Calculated properties

With HSE, we obtain for Ba2AcLaO4I2 (space group Pm) (Amm2 order with 76% unlike pairs) a configurational energy relative to the ordered Amm2 structure containing 53% unlike pairs of -11.37 meV per atom.